Simulation summary

1. VCsSSe₂ in P-1: rSCAN (remark: doubtful: it includes the strain energy of another functional's geometry) formation enthalpy -1.11 eV atom⁻¹
2. C₁₀H₅FN₂ in P-1: r2SCAN+rVV10 elastic constant C11 23.8 GPa, elastic constant C12 7.1 GPa, elastic constant C13 12.3 GPa, elastic constant C22 16.4 GPa, elastic constant C23 9.7 GPa, elastic constant C33 32.4 GPa
3. ZnAgMg₆Sr₂ in R-3m: r2SCAN G-modulus 20.7 GPa, elastic modulus 51.5 GPa, Poisson's ratio σ 0.25, crystal density 2.97 g/cm3, B 33.8 GPa, elastic anisotropy index Aᵁ 1.3
4. Ba₃ZnB₅O₁₄P in Pmn2₁, T = 600 K: r2SCAN κL 1.1 W m-1 K-1, isotopically pure lattice thermal conductivity 1.1 W m-1 K-1, κL at 100 nm grain size 1.0 W m-1 K-1, thermal diffusivity of the lattice 0.40 mm²/s, isochoric heat capacity per unit volume 2.75 MJ/(m³ K), heat-capacity-weighted anharmonic phonon linewidth as a percentage of frequency 6.0
5. HfAgKF₆ in P312: r2SCAN principal EFG component Vzz at the Hf site 6.41 ×10²¹ V/m², ηQ(Hf) 0.00, modulus of the hafnium nuclear quadrupole coupling e²Qq/h 523 MHz, maximum hafnium nuclear quadrupole resonance (NQR) frequency 112 MHz, principal EFG component Vzz at the F site -2.79 ×10²¹ V/m², ηQ(F) 0.76
6. hexagonal CdS (10-10) on PuBr3-type DyCl₃ (001): r2SCAN+rVV10 with HSE06 band edges (remark: 4f levels left out) band offset VBM(CdS) − VBM(DyCl₃) 1.55 eV, band offset CBM(CdS) − CBM(DyCl₃) -1.04 eV
7. Pd₄Cr in I4/m: r2SCAN, with independent particles extinction coefficient k of the film at 365 nm 2.97, film refractive index at 365 nm 1.78
8. VIn₂LiCl₆ in R-3m: r2SCAN+U distance to the convex hull 80 meV per atom, crystal density 3.47 g/cm3
9. AlP3O9 in P-3c1: HSE06 theoretical energy gap 7.76 eV
10. Ni₈Si in I4/mmm: r2SCAN elastic constant C11 389 GPa, elastic constant C12 97.2 GPa, elastic constant C13 184 GPa, elastic constant C33 304 GPa, elastic constant C44 140 GPa, elastic constant C66 56.1 GPa
11. C15H10O3 in Cc: r2SCAN+rVV10 average volume of carbon atoms by Bader partitioning 10.2 Å3, average volume of hydrogen atoms by Bader partitioning 5.9 Å3, average volume of oxygen atoms by Bader partitioning 15.9 Å3
12. K₄GeTe₄ in P-43n: r2SCAN+rVV10 formation enthalpy -0.96 eV atom⁻¹